Q: What does SCAN give for orthorhombic Au1 Co2 Sn2 (Pmma)?
A: The density of states N(E) averaged over approximately EF ± 0.2 eV is 0.489 states/eV per atom, the spin polarization around the Fermi energy is -14.99 % and the maximum spin magnetic moment on a single atom is 1.267 μB.

Task: estimate the r²SCAN with HSE06 band edges result for Mg on a lattice site in c-Si (remark: further charges may be stable).
Answer: no-phonon line energy for hole trapping by the defect in charge state -1 0.67 eV, lattice relaxation energy for hole capture by the -1 charge state 0.11 eV, average phonon energy ⟨ħω⟩ for hole trapping at a defect of charge -1 41 meV, lower bound to the Huang-Rhys S factor for hole capture at a centre in charge state -1 2.6, classical energy barrier for hole capture by multiphonon emission at charge -1 0.73 eV and peak photon energy emitted if hole capture by the -1 charge state is radiative 0.56 eV

Task: estimate the r²SCAN result for orthorhombic Ge2 Zr1 (Cmcm).
Answer: calculated density 7.17 g cm⁻³, atomization energy per atom 5.11 eV per atom and total DOS at the Fermi energy 0.259 per eV per atom

Task: estimate the r²SCAN result for LaIr2Ge2 (P4/nmm).
Answer: average Bader charge of La 1.64 e, average Bader charge of Ir -1.09 e and average Bader charge of Ge 0.27 e

Task: estimate the r²SCAN result for a monoclinic Mo1 Nb2 Ti3(013) slab (P2₁/m).
Answer: γ_surf 2.2 J m⁻²

Q: What does PET-OMat-S (machine-learned potential) give for orthorhombic Ga2 N3 Sc1 (Immm)?
A: The volume per atom is 10 Å³ per atom.

Q: What does r²SCAN give for orthorhombic Al6 Cu6 In1 (Immm)?
A: The B0 is 114 GPa.

Q: What does r²SCAN give for hexagonal Be5 Sc1 (P6/mmm)?
A: The EFG tensor eigenvalue Vzz for Sc is 1.06 ×10²¹ V/m², the scandium electric field gradient (EFG) asymmetry parameter is 0.00, the abs(CQ) for Sc is 5.65 MHz and the highest NQR transition frequency for Sc is 1.21 MHz.

Q: What does r²SCAN give for orthorhombic Hf1 Si3 (Cmcm)?
A: The calculated density is 6.76 g cm⁻³, the decomposition energy (negative if stable) is 117 meV per atom, the atomization energy per atom is 5.40 eV per atom and the total DOS at the Fermi energy is 0.23 per eV per atom.

Task: estimate the r²SCAN result for the neutral Cr vacancy in tetragonal B2 Cr1 Nb2 (P4/mbm) (in the chromium-rich limit).
Answer: defect formation energy 2.1 eV

Q: What does SCAN give for monoclinic Hf1 Pt1 S8 Ti1 Zr1 (P2/m)?
A: The hole effective mass (harmonic mean over directions) is 0.439 m₀ and the median photon energy of the optical transitions is 3.492 eV.

Task: estimate the PBEsol+DMFT result for Fe3Co4 (R-3m).
Answer: long-time d-shell moment in the paramagnet (maximum over sites) 2.254 μB and largest instantaneous d-shell moment m_inst 2.578 μB

Q: What does r²SCAN give for Ta substituting for Hf in polar orthorhombic HfO₂ (Pca2₁)?
A: The metastable (−/2−) thermodynamic transition level above the valence band edge is 4.56 eV.

Q: What does r²SCAN give for tetragonal Au3 Mn1 (I4/mmm)?
A: The EFG tensor eigenvalue Vzz for Mn is 0.33 ×10²¹ V/m², the abs(CQ) for Mn is 2.61 MHz and the highest NQR transition frequency for Mn is 0.773 MHz.

Q: What does optB88-vdW give for orthorhombic Mo3 Ta1 (Immm) (+2% [001] uniaxial strain)?
A: The density of states N(E) averaged over approximately EF ± 0.2 eV is 0.504 states/eV per atom and the ⟨vF⟩ is 7.284 10⁵ m/s.

Q: What does r²SCAN give for ScGa2Ge (P4/mmm)?
A: The G is 31.0 GPa, the Young's modulus E is 82.7 GPa, the Poisson coefficient is 0.34, the calculated density is 6.15 g cm⁻³, the bulk modulus of elasticity is 84.0 GPa and the A^U is 0.08.

Task: estimate the r²SCAN result for tetragonal Fe3 Ta1 Ti2 (P4/mmm).
Answer: reflectivity for light of wavelength 450 nm 54 %, reflectivity for light of wavelength 550 nm 54 %, reflectivity for light of wavelength 633 nm 56 % and reflectivity for light of wavelength 650 nm 56 %

Q: What does r²SCAN give for tetragonal In1 Mg4 Sn5 (P4/mmm)?
A: The EFG tensor eigenvalue Vzz for In is 2.50 ×10²¹ V/m², the indium electric field gradient (EFG) asymmetry parameter is 0.00, the abs(CQ) for In is 46.8 MHz and the highest NQR transition frequency for In is 7.79 MHz.

Q: What does r²SCAN give for monoclinic B3 Ca4 La1 O10 (Cm)?
A: The heat of formation is -3.2 eV per atom.

Q: What does r²SCAN+U give for orthorhombic Cs2 F7 Fe2 O8 P3 (Aea2)?
A: The EFG tensor eigenvalue Vzz for Cs is -6.08 ×10²¹ V/m², the cesium electric field gradient (EFG) asymmetry parameter is 0.28, the abs(CQ) for Cs is 0.504 MHz, the highest NQR transition frequency for Cs is 0.107 MHz, the EFG tensor eigenvalue Vzz for Fe is -2.45 ×10²¹ V/m² and the iron electric field gradient (EFG) asymmetry parameter is 0.74.

Task: estimate the r²SCAN with HSE06 band edges result for Si on Cu's site in Cu2CdSiSe4 (Pmn21) (remark: further charges may be stable).
Answer: E_ZPL (electron capture, initial charge +3) 1.22 eV, lattice relaxation energy for electron capture by the +3 charge state 0.47 eV, ⟨ħω⟩ (e⁻ capture, initial q = +3) 23 meV, Huang–Rhys factor S (lower bound, electron capture, q = +3) 20.5, classical CC-diagram barrier to nonradiative electron trapping by a defect of charge +3 0.30 eV and vertical emission energy for radiative electron capture by the +3 state 0.75 eV

Q: What does r²SCAN+rVV10 give for Pu2SnCl8 (C2/m)?
A: The heat of formation is -2.1 eV per atom.

Task: estimate the r²SCAN+rVV10 and r²SCAN result for Ag2SnSiTe4 (Fmm2).
Answer: single-crystal elastic constant C11 47.6 GPa, single-crystal elastic constant C12 21.5 GPa, single-crystal elastic constant C13 26.8 GPa, single-crystal elastic constant C22 115 GPa, single-crystal elastic constant C23 34.0 GPa and single-crystal elastic constant C33 40.8 GPa

Task: estimate the r²SCAN+U result for Ca3Ni3PdO8 (R-3m).
Answer: energy above the convex hull 40 meV per atom and calculated density 5.03 g cm⁻³